[DFT (r2SCAN)] trigonal Gd₂CF₂ (P3̄m1, No. 164), absolute temperature 300 K: frequency below which heat is carried (50%) = 65 cm-1, frequency below which heat is carried (90%) = 202 cm-1
[r²SCAN+U] triclinic Ni₉CuO₁₀ (P1̄, No. 2), absolute temperature 600 K: frequency below which heat is carried (50%) = 94 cm-1, frequency below which heat is carried (90%) = 230 cm-1
[DFT (r2SCAN)] monoclinic K₃HoP₂O₈ (P2₁/m, No. 11), absolute temperature 600 K: frequency below which heat is carried (50%) = 54 cm-1
[DFT (r2SCAN)] GaAl7O12 (R-3), at 300 K: frequency below which heat is carried (50%) = 99 cm-1, frequency below which heat is carried (90%) = 300 cm-1
[DFT (r2SCAN)] hexagonal YBaGe₄N₇ (P6₃mc, No. 186), absolute temperature 600 K: frequency below which heat is carried (50%) = 61 cm-1, frequency below which heat is carried (90%) = 234 cm-1
[r²SCAN+rVV10] monoclinic Ta₂MnS₆ (C2/m, No. 12), absolute temperature 300 K: frequency below which heat is carried (50%) = 51 cm-1, frequency below which heat is carried (90%) = 114 cm-1
[r²SCAN+rVV10] rhombohedral SnCdAsP (R3m, No. 160), absolute temperature 600 K: frequency below which heat is carried (50%) = 35 cm-1, frequency below which heat is carried (90%) = 82 cm-1
[DFT (r2SCAN)] cubic strontium scandate (SrSc₂O₄) (Fd3̄m, No. 227), absolute temperature 300 K: frequency below which heat is carried (50%) = 78 cm-1, frequency below which heat is carried (90%) = 213 cm-1
[DFT (r2SCAN)] cotunnite-type thorium disulfide, absolute temperature 300 K: frequency below which heat is carried (50%) = 42 cm-1, frequency below which heat is carried (90%) = 170 cm-1
[DFT (r2SCAN)] monoclinic Mg₂Sr₂P₃ (C2/m, No. 12), absolute temperature 300 K: frequency below which heat is carried (50%) = 51 cm-1, frequency below which heat is carried (90%) = 159 cm-1
[DFT (r2SCAN)] triclinic lanthanum disilicate (La₂Si₂O₇) (P1, No. 1), absolute temperature 300 K: frequency below which heat is carried (50%) = 54 cm-1, frequency below which heat is carried (90%) = 182 cm-1
[r²SCAN+rVV10] Ag2InGaSe4 (I-4), at 300 K: frequency below which heat is carried (50%) = 32 cm-1, frequency below which heat is carried (90%) = 88 cm-1